DFT results

Task: estimate the r2SCAN meta-GGA result for ScMn6Ge6 (space group P6/mmm).
Answer: axial strain εa (%) at a volume strain of 1% 0.35 and percent change in lattice parameter c per 1% change in volume 0.30

Q: What does r2SCAN meta-GGA give for SrNb4O11 (space group P6322)?
A: The axial strain εa (%) at a volume strain of 1% is 0.39 and the percent change in lattice parameter c per 1% change in volume is 0.22.

Q: What does r2SCAN meta-GGA give for Ti₄GaC₃ MAX phase?
A: The axial strain εa (%) at a volume strain of 1% is 0.30 and the percent change in lattice parameter c per 1% change in volume is 0.39.

Task: estimate the r2SCAN+U result for MnVF5 (space group C2/c).
Answer: axial strain εa (%) at a volume strain of 1% 0.30, Δb/b (%) per 1% ΔV/V 0.35 and percent change in lattice parameter c per 1% change in volume 0.36

Q: What does r2SCAN meta-GGA give for Ba₂(BO₃)Br (space group P-3m1)?
A: The axial strain εa (%) at a volume strain of 1% is 0.21 and the percent change in lattice parameter c per 1% change in volume is 0.58.

Task: estimate the r2SCAN meta-GGA result for Y₂IrO₆ (space group P2₁/c).
Answer: axial strain εa (%) at a volume strain of 1% 0.41, Δb/b (%) per 1% ΔV/V -0.30 and percent change in lattice parameter c per 1% change in volume 0.58

Q: What does r2SCAN meta-GGA give for ZnO (space group R3m)?
A: The axial strain εa (%) at a volume strain of 1% is 0.33 and the percent change in lattice parameter c per 1% change in volume is 0.33.